{"formula": "BaCuB2O5", "sg": "C2, monoclinic", "xc": "PBE0", "spin magnetic moment of Cu [μB]": 0.75}